| compound | symmetry | case | method | surface energy [J/m2] |
|---|---|---|---|---|
| Hf8C2N3 | C2/m | (110) face | r²SCAN | 2.3 |
| Ta2NiAs | P21/m | (11-2) surface, no spin | r2SCAN+rVV10 | 2.1 |
| Ti4VGa5 | P4/mmm | (110) face, 5.8 Å slab | SevenNet-0 (machine-learned potential) | 1.5 |
| Ca2AlTaO6 | R3 | (0001) surface | r²SCAN | 1.0 |